Crystal & Space group & Functional & Result \\
\hline
Rh4Ge3Sb & Pm & r²SCAN & free-carrier plasma energy without interband screening 3.61 eV; minimum Drude plasma frequency over polarization directions 1.86 eV; lowest-energy plasmon 19.59 eV; percentage of solar radiation absorbed by an opaque slab 50 %; light transmittance τv of a 10 nm layer 21 %; spectral width of the hyperbolic regime 0.16 eV \\
InZnBa2 & P4/mmm & r²SCAN & free-carrier plasma energy without interband screening 3.39 eV; minimum Drude plasma frequency over polarization directions 2.91 eV; lowest-energy plasmon 8.57 eV; negative of the ratio of the real to the imaginary part of the permittivity at 633 nm 0.49; percentage of solar radiation absorbed by an opaque slab 37 %; light transmittance τv of a 10 nm layer 37 % \\
MgLa2S3 & P-3m1 & r²SCAN & free-carrier plasma energy without interband screening 3.19 eV; minimum Drude plasma frequency over polarization directions 0.66 eV; lowest-energy plasmon 2.07 eV; width of the transparent region above the plasmon frequency 0.00 eV; negative of the ratio of the real to the imaginary part of the permittivity at 633 nm 0.83; percentage of solar radiation absorbed by an opaque slab 53 % \\
CuZr2GeSi3 & Cmcm & r²SCAN & free-carrier plasma energy without interband screening 3.48 eV; minimum Drude plasma frequency over polarization directions 2.17 eV; lowest-energy plasmon 18.03 eV; percentage of solar radiation absorbed by an opaque slab 44 %; light transmittance τv of a 10 nm layer 18 %; spectral width of the hyperbolic regime 0.00 eV \\
Ir5Rh & P4/mmm & r²SCAN & free-carrier plasma energy without interband screening 9.66 eV; minimum Drude plasma frequency over polarization directions 9.18 eV; negative of the ratio of the real to the imaginary part of the permittivity at 633 nm 0.64; percentage of solar radiation absorbed by an opaque slab 19 %; light transmittance τv of a 10 nm layer 9 %; spectral width of the hyperbolic regime 0.00 eV \\
NiBiSb & Pmn21 & r²SCAN & free-carrier plasma energy without interband screening 5.17 eV; minimum Drude plasma frequency over polarization directions 4.61 eV; lowest-energy plasmon 16.47 eV; negative of the ratio of the real to the imaginary part of the permittivity at 633 nm 0.19; percentage of solar radiation absorbed by an opaque slab 35 %; light transmittance τv of a 10 nm layer 14 % \\
CuZrGeAs & P4/nmm & r²SCAN & free-carrier plasma energy without interband screening 4.90 eV; minimum Drude plasma frequency over polarization directions 3.32 eV; lowest-energy plasmon 17.85 eV; negative of the ratio of the real to the imaginary part of the permittivity at 633 nm 0.03; percentage of solar radiation absorbed by an opaque slab 39 %; light transmittance τv of a 10 nm layer 20 % \\
GaTa4Ge & P4/mcc & r²SCAN & free-carrier plasma energy without interband screening 3.51 eV; minimum Drude plasma frequency over polarization directions 2.35 eV; lowest-energy plasmon 20.24 eV; percentage of solar radiation absorbed by an opaque slab 46 %; light transmittance τv of a 10 nm layer 20 %; spectral width of the hyperbolic regime 0.00 eV \\
ZnAu3Ca2Si4 & P-4m2 & r²SCAN & free-carrier plasma energy without interband screening 4.58 eV; minimum Drude plasma frequency over polarization directions 3.46 eV; lowest-energy plasmon 14.99 eV; percentage of solar radiation absorbed by an opaque slab 44 %; light transmittance τv of a 10 nm layer 32 %; spectral width of the hyperbolic regime 0.00 eV \\
W2Ti & P-3m1 & r²SCAN & free-carrier plasma energy without interband screening 5.46 eV; minimum Drude plasma frequency over polarization directions 5.25 eV; lowest-energy plasmon 15.49 eV; negative of the ratio of the real to the imaginary part of the permittivity at 633 nm 0.01; percentage of solar radiation absorbed by an opaque slab 39 %; light transmittance τv of a 10 nm layer 21 % \\
PdIrBa2Ge & P4/nmm & r²SCAN & free-carrier plasma energy without interband screening 2.17 eV; minimum Drude plasma frequency over polarization directions 1.36 eV; lowest-energy plasmon 9.87 eV; percentage of solar radiation absorbed by an opaque slab 57 %; light transmittance τv of a 10 nm layer 37 %; spectral width of the hyperbolic regime 0.00 eV \\
In4AgPd2Rh & R-3m & r²SCAN & free-carrier plasma energy without interband screening 6.47 eV; minimum Drude plasma frequency over polarization directions 5.65 eV; lowest-energy plasmon 11.35 eV; negative of the ratio of the real to the imaginary part of the permittivity at 633 nm 0.41; percentage of solar radiation absorbed by an opaque slab 36 %; light transmittance τv of a 10 nm layer 38 % \\
HfCuGe & I4/mmm & r²SCAN & free-carrier plasma energy without interband screening 4.36 eV; minimum Drude plasma frequency over polarization directions 3.87 eV; lowest-energy plasmon 18.09 eV; percentage of solar radiation absorbed by an opaque slab 49 %; light transmittance τv of a 10 nm layer 24 %; spectral width of the hyperbolic regime 0.00 eV \\
In4AsSe3 & I4/mmm & r2SCAN+rVV10 & free-carrier plasma energy without interband screening 6.30 eV; minimum Drude plasma frequency over polarization directions 6.08 eV; lowest-energy plasmon 1.83 eV; width of the transparent region above the plasmon frequency 0.00 eV; percentage of solar radiation absorbed by an opaque slab 42 %; light transmittance τv of a 10 nm layer 56 % \\
Al3CuHf2 & R-3m & r²SCAN & free-carrier plasma energy without interband screening 3.77 eV; percentage of solar radiation absorbed by an opaque slab 45 %; light transmittance τv of a 10 nm layer 23 %; mean interband ε″ (800–2500 nm) 33 \\
Au6CuGe & I4/mmm & r²SCAN & free-carrier plasma energy without interband screening 6.37 eV; minimum Drude plasma frequency over polarization directions 5.66 eV; negative of the ratio of the real to the imaginary part of the permittivity at 633 nm 0.98; percentage of solar radiation absorbed by an opaque slab 26 %; light transmittance τv of a 10 nm layer 31 %; spectral width of the hyperbolic regime 0.00 eV \\
SnNi2Ca & Pmma & r²SCAN & free-carrier plasma energy without interband screening 4.15 eV; minimum Drude plasma frequency over polarization directions 3.96 eV; lowest-energy plasmon 12.80 eV; negative of the ratio of the real to the imaginary part of the permittivity at 633 nm 0.49; percentage of solar radiation absorbed by an opaque slab 37 %; light transmittance τv of a 10 nm layer 35 % \\
ZnCu4 & C2/m & r²SCAN & free-carrier plasma energy without interband screening 9.09 eV; minimum Drude plasma frequency over polarization directions 8.97 eV; lowest-energy plasmon 10.45 eV; negative of the ratio of the real to the imaginary part of the permittivity at 633 nm 3.7; percentage of solar radiation absorbed by an opaque slab 17 %; light transmittance τv of a 10 nm layer 48 % \\
GaIr2Ni4Si & P-4m2 & r²SCAN & free-carrier plasma energy without interband screening 4.45 eV; minimum Drude plasma frequency over polarization directions 3.93 eV; lowest-energy plasmon 18.48 eV; negative of the ratio of the real to the imaginary part of the permittivity at 633 nm 0.15; percentage of solar radiation absorbed by an opaque slab 37 %; light transmittance τv of a 10 nm layer 18 % \\
Zn3Ag9Ca2 & C222 & r²SCAN & free-carrier plasma energy without interband screening 5.20 eV; minimum Drude plasma frequency over polarization directions 5.05 eV; lowest-energy plasmon 8.00 eV; negative of the ratio of the real to the imaginary part of the permittivity at 633 nm 2.0; percentage of solar radiation absorbed by an opaque slab 21 %; light transmittance τv of a 10 nm layer 36 % \\
In3Ni2Y & Cmcm & r²SCAN & free-carrier plasma energy without interband screening 3.77 eV; minimum Drude plasma frequency over polarization directions 3.38 eV; lowest-energy plasmon 12.80 eV; negative of the ratio of the real to the imaginary part of the permittivity at 633 nm 0.09; percentage of solar radiation absorbed by an opaque slab 41 %; light transmittance τv of a 10 nm layer 24 % \\
IrRhLaGe2 & P4/nmm & r²SCAN & free-carrier plasma energy without interband screening 3.85 eV; minimum Drude plasma frequency over polarization directions 2.14 eV; lowest-energy plasmon 15.73 eV; negative of the ratio of the real to the imaginary part of the permittivity at 633 nm 0.14; percentage of solar radiation absorbed by an opaque slab 43 %; light transmittance τv of a 10 nm layer 33 % \\
ZrPdZn & Immm & r²SCAN & free-carrier plasma energy without interband screening 4.60 eV; minimum Drude plasma frequency over polarization directions 3.96 eV; lowest-energy plasmon 13.45 eV; negative of the ratio of the real to the imaginary part of the permittivity at 633 nm 0.28; percentage of solar radiation absorbed by an opaque slab 39 %; light transmittance τv of a 10 nm layer 20 % \\
YHf2Ru3 & P4/mmm & r²SCAN & free-carrier plasma energy without interband screening 5.21 eV; minimum Drude plasma frequency over polarization directions 5.09 eV; lowest-energy plasmon 12.23 eV; percentage of solar radiation absorbed by an opaque slab 47 %; light transmittance τv of a 10 nm layer 27 %; spectral width of the hyperbolic regime 0.00 eV \\